First-principles data

compound & symmetry & case & method & remark & result & experiment \\
\hline
Sb & #139 & - & HSE03 & - & calculated band gap 0.00 eV & Sb (amorphous): band gap 0.1 eV \\
Cs2Y2Te3Se & #156 & - & r2SCAN+rVV10 & - & electrons per atom (filled shells, Cs 5p) 6.0; band centre from the valence band top (filled shells, Cs 5p) -8.85 eV; electrons per atom (filled shells, Y 4d) 1.8; electrons per atom (filled shells, Te 5s) 1.7; band centre from the valence band top (filled shells, Te 5s) -10.24 eV; electrons per atom (filled shells, Te 5p) 4.9 & - \\
Ba2Pd4SnSb3 & #115 & - & DFT-r2SCAN & - & field gradient Vzz (Ba) 2.22 ×10²¹ V/m²; field gradient's asymmetry (Ba) 0.85; quadrupole coupling size (Ba) 12.7 MHz; highest NQR line (Ba) 7.06 MHz; field gradient Vzz (Sn) -18.4 ×10²¹ V/m²; field gradient's asymmetry (Sn) 0.00 & - \\
NbHBr6 & #2 & - & r2SCAN+rVV10 & - & volume 28.1 Å³ per atom & - \\
glassy Ta$_{2}$O$_{5}$-ZrO$_{2}$-Al$_{2}$O$_{3}$ (41.3 mol% ZrO$_{2}$ and 7.9 mol% Al$_{2}$O$_{3}$, balance Ta$_{2}$O$_{5}$) & - & - & r2SCAN with HSE06's shift & a learned potential made the glass & calculated Tauc gap 4.749 eV; refractive index at 633 nm 2.099 & - \\
Hf2WRu5B2 & #127 & - & DFT-r2SCAN & - & states at the Fermi level per eV per atom of its element (Hf 5d) 0.20; states at the Fermi level per eV per atom of its element (W 5d) 0.35; states at the Fermi level per eV per atom of its element (Ru 4d) 0.14; states at the Fermi level per eV per atom of its element (B 2p) 0.035 & - \\
RhPt2Al2 & Cmmm & - & revTPSS & doubtful: it includes the strain energy of another functional's geometry & energy of formation -0.86 eV per atom & - \\
LiTiCoGe & #216 & - & DFT-r2SCAN & - & electrons per atom (filled shells, Ge 4p) 3.5; band centre from the valence band top (filled shells, Ge 4p) -3.17 eV & - \\
Ba2CoAuN & #123 & at 4.5 GPa & DFT (LDA) & - & volume 20.8 Å³ per atom & - \\
ScB2 on diamond(111) & - & - & r2SCAN with HSE06 band edges & this method failed its lab check & electron barrier 4.39 eV; hole barrier 0.91 eV & - \\
Zn2SnTe4 & #111 & - & PBEsol+U & - & calculated band gap 0.00 eV & - \\
K3(B12H12)Br & R-3m & - & DFT-r2SCAN & - & field gradient Vzz (K) -1.26 ×10²¹ V/m²; field gradient's asymmetry (K) 0.26; quadrupole coupling size (K) 1.83 MHz; highest NQR line (K) 0.927 MHz; field gradient Vzz (Br) -1.88 ×10²¹ V/m²; field gradient's asymmetry (Br) 0.00 & - \\